Compound & Space group & Theory & Result \\
\hline
TlEu(SO$_4$)$_2$ & P2/c & r²SCAN & magnetic moment 6.0 μB/formula unit \\
Sc$_2$O$_3$ & P-3m1 & r²SCAN & magnetic moment 0.00 μB per formula unit \\